Values from experiment

[lab-measured] CaCO3 (calcite, R-3c, hexagonal axes, Z = 6): unit cell volume = 369 Å³